Computed values

Within r²SCAN+rVV10, SrAu2S2 (No. 141) is found to have a √⟨u²⟩ per Cartesian component for Sr at 298 K of 0.128 Å, a √⟨u²⟩ per Cartesian component for Au at 298 K of 0.138 Å and a √⟨u²⟩ per Cartesian component for S at 298 K of 0.127 Å.